We ran r2SCAN on a self-trapped electron polaron in ZnAlAsS (space group R3m) (remark: no self-trapped carrier was found) and found that its self-trapping energy is 0.00 eV.

When BaFe2(PO4)2 (space group P3121) is calculated with r²SCAN+U, the energy above the ground-state hull is 30 meV atom⁻¹ and the density is 3.67 g/cm3.

When Li2FeW2O8 (space group P-1) is calculated with r²SCAN+U shifted to the HSE06 gap, the calculated absorption onset relative to the band gap is 0.18 eV, the absorption threshold for vertical transitions at α = 10 μm⁻¹ is 4.20 eV, the direct absorption coefficient at 589 nm is 0.00 per μm and the limiting efficiency of a 0.5-micrometre-thick solar cell based on the direct absorption spectrum is 6.4 %.

When MnCu2Zn (space group Fm-3m) is calculated with r2SCAN, the K_0 is 124 GPa.

We ran r²SCAN+rVV10 on RbLaI4 (space group C2/c) and found that its formation enthalpy is -1.67 eV per atom.

We ran r2SCAN on Y3Pt2Au (space group P4/mmm) and found that its elastic stiffness constant C11 is 161 GPa, its elastic stiffness constant C12 is 90.2 GPa, its elastic stiffness constant C13 is 82.0 GPa, its elastic stiffness constant C33 is 166 GPa, its elastic stiffness constant C44 is 36.3 GPa and its elastic stiffness constant C66 is 36.8 GPa.

When C16H16Cl2O2Sn (space group Cc) is calculated with r²SCAN+rVV10, the per-atom electron population of the occupied C(2p) states is 2.9, the DOS-weighted average of E − E_VBM over occupied C 2p states is -3.79 eV, the per-atom electron population of the occupied O(2p) states is 4.7, the DOS-weighted average of E − E_VBM over occupied O 2p states is -3.57 eV, the per-atom electron population of the occupied Cl(3p) states is 5.1 and the DOS-weighted average of E − E_VBM over occupied Cl 3p states is -2.67 eV.

We ran r²SCAN+rVV10 shifted to the HSE06 gap on C10H13BiCl2O2 (space group P-1) and found that its absorption threshold for vertical transitions at α = 1 μm⁻¹ is 4.53 eV, its calculated absorption onset relative to the band gap is 0.16 eV, its absorption threshold for vertical transitions at α = 10 μm⁻¹ is 4.77 eV, its direct absorption coefficient at 589 nm is 0.00 per μm and its limiting efficiency of a 0.5-micrometre-thick solar cell based on the direct absorption spectrum is 0.0 %.